Computed values

- Cd4SSe2Te (space group P-4m2), at 2 GPa: PBEsol+D3(BJ)-ATM (remark: without LO-TO splitting) highest-frequency Γ mode without LO–TO splitting 282 cm-1
- AlAu2Ca2 (space group C2/c): r2SCAN bare intraband plasma frequency ħω_p 4.35 eV, unscreened plasma energy (minimum over polarisation directions) 3.39 eV, lowest plasmon energy 8.86 eV, −ε1/ε2 at 633 nm 1.1, fraction of incident sunlight absorbed by an opaque specimen 28 %, visible light transmittance of a 10 nm film 39 %
- CdCsLaTe3 (space group Cmcm), V_Te⁰ defect (4-fold site), supercell size: 36 atoms: B1WC calculated largest gap near EF 2.215 eV, calculated highest occupied to lowest unoccupied eigenvalue gap 2.215 eV
- SrRhRuO6 (space group P312), at 300 K: r2SCAN phonon frequency below which 50% of the heat is carried for a grain size of 100 nm 78 cm-1, phonon frequency below which 90% of the heat is carried for a grain size of 100 nm 272 cm-1
- Ag4Cu3F10 (space group I4/mmm): PBEsol+U (remark: has imaginary modes; without LO-TO splitting) highest-frequency Γ mode without LO–TO splitting 528 cm-1
- BaO7SrTa2 (space group Immm), 600 K: r2SCAN intragrain lattice thermal conductivity along a for a grain size of 100 nm 3.1 W m⁻¹ K⁻¹, κL along b in a single 100 nm grain 2.6 W m⁻¹ K⁻¹, lattice thermal conductivity along the c axis within a single 100 nm grain 1.1 W m⁻¹ K⁻¹
- B2P4Si (space group I-4): r²SCAN+rVV10 density 2.72 g cm⁻³, cohesion energy 4.69 eV/atom
- GaAs/AlP0.75Sb0.25 on GaAs(001): HSE06+SOC VBO (GaAs relative to AlP0.75Sb0.25) 0.357 eV, calculated energy gap of GaAs 1.304 eV, calculated energy gap of AlP0.75Sb0.25 1.504 eV
- Sm3NiAlS7 (space group P63): r2SCAN total magnetization excluding 4f moments 0.00 μB per formula unit
- FeMnO6Sb (space group Pmn2_1): r²SCAN+U ΔEf -1.71 eV/atom
- B12SrY (space group Fm-3m): r2SCAN Sr 4d projected DOS at the Fermi level (states/eV per Sr atom) 0.083, Y 4d projected DOS at the Fermi level (states/eV per Y atom) 0.38, B 2p projected DOS at the Fermi level (states/eV per B atom) 0.037
- SrRh4In2Ge4 (space group I-42m): r2SCAN minimum rhodium–germanium bond distance d_min 2.38 angstrom, minimum rhodium–indium bond distance d_min 2.76 angstrom, minimum strontium–germanium bond distance d_min 3.23 angstrom
- RhSc3Te2Zr3 (space group P-62m): r2SCAN ⟨V_Bader⟩(Sc) 12.2 Å³, ⟨V_Bader⟩(Zr) 20.8 Å³, ⟨V_Bader⟩(Rh) 29.6 Å³, ⟨V_Bader⟩(Te) 32.1 Å³
- Al16Pt3Sc4 (space group P4/mmm): r2SCAN ΔEf -0.66 eV/atom
- Sn2Ge5Si (space group P3m1), -1.5% uniaxial strain along [0001]: PBEsol lowest zone-center optical phonon frequency (negative if imaginary) 38.71 cm-1
- AlCrFe2 (space group P4mm): r2SCAN principal component of the electric field gradient at the aluminum site 1.42 ×10²¹ V/m², Al quadrupolar asymmetry parameter ηQ 0.00, size of the Al NMR quadrupolar coupling CQ 5.04 MHz, highest nuclear quadrupole resonance frequency of aluminum 1.51 MHz
- Na2O4U (space group P2/m): r²SCAN+rVV10 modulus of rigidity 28 GPa, modulus of elasticity 70 GPa
- TeZr7 (space group Fm-3m): r2SCAN mean atomic volume 22.6 A^3/atom
- SrNF (space group C2/m): r2SCAN spacing between the uppermost valence band and the next one of like spin 0.15 eV
- F6NS2Sb (space group C2/m): r²SCAN+rVV10 shifted to the HSE06 gap refractive index at 589 nm at 26° to the c axis 1.54, n (E ∥ b, λ = 589 nm) 1.54, n (λ = 589 nm, E at 26° to a) 2.83
- Lu2TeO6 (space group P42/mnm): TASK calculated Eg,dir^TASK − Eg,fund^TASK 0.09 eV
- FrSeTe3 (space group P-1): r²SCAN+rVV10 mean atomic volume 40.3 A^3/atom
- F9Nb7O12 (space group R-3): r2SCAN modulus of rigidity 64 GPa, modulus of elasticity 164 GPa
- Ca2HfO4 (space group Pbam): r2SCAN size of the Hf NMR quadrupolar coupling CQ 2154 MHz, highest nuclear quadrupole resonance frequency of hafnium 432 MHz